First-principles data

pyrite-type NiS₂ (No. 205)
functional: rVV10
elastic constant C33: 147 GPa
elastic constant C44: 53.5 GPa
elastic constant C66: 53.5 GPa